Simulation summary

## AsSe2 (space group P2_1), scheme: MBD, parts: chains
HSE06 without dispersion (on r2SCAN+rVV10's structures) results
chain–chain binding energy at the plain HSE06 level (no dispersion): 42 meV/Å